Calculated properties

1. monoclinic C₈H₁₂CdN₈O₄ [P2₁/c]: r2SCAN+rVV10 energy above hull 205 meV/atom, cohesive energy 4.57 eV/atom, density 2.10 g/cm³